{"formula": "scheelite-type VLuO4", "sg": "I4_1/a, No. 88", "xc": "PBEsol+U", "cell volume (Z = 4) [Å³]": 270.6}
{"formula": "rhombohedral ordered Ga0.5Al1.5S3", "sg": "R-3, No. 148", "xc": "DFT (PBEsol)", "unit cell volume (hexagonal axes) [Å³]": 537.3, "number of atoms in the cell": 30, "volume per atom [Å³]": 17.91}